{"compound": "ordered NbReS2.5Te1.5", "space_group": "P3m1", "system": "-1% isotropic strain within the (0001) plane", "method": "PBEsol+DMFT", "Sommerfeld parameter γ [mJ/(mol K²)]": 14.106}
{"compound": "CoRh2SeS3", "space_group": "R-3m", "method": "PBEsol+DMFT", "Sommerfeld parameter γ [mJ/(mol K²)]": 10.332}
{"compound": "AgTiMg4", "space_group": "P4/mmm", "method": "PBEsol+DMFT", "Sommerfeld parameter γ [mJ/(mol K²)]": 13.194}
{"compound": "VHfRu2N4", "space_group": "R3m", "system": "at the lattice parameters of Al2HfVN4", "method": "PBEsol+DMFT", "Sommerfeld parameter γ [mJ/(mol K²)]": 10.920}
{"compound": "RhCo6Al", "space_group": "P-6m2", "method": "PBEsol+DMFT", "Sommerfeld parameter γ [mJ/(mol K²)]": 60.032}
{"compound": "Co2Ga2Ge", "space_group": "P-3m1", "system": "-2% biaxial strain in the (0001) plane", "method": "PBEsol+DMFT", "Sommerfeld parameter γ [mJ/(mol K²)]": 8.800}
{"compound": "V4N3", "space_group": "R-3m", "method": "PBEsol+DMFT", "Sommerfeld parameter γ [mJ/(mol K²)]": 18.032}
{"compound": "Sn2TiSe6", "space_group": "R-3", "system": "at the lattice parameters of TiSn2S6", "method": "PBEsol+DMFT", "remark": "doubtful: differences from other cells or methods may come from unequal k-meshes, smearings or other settings", "Sommerfeld parameter γ [mJ/(mol K²)]": 4.752}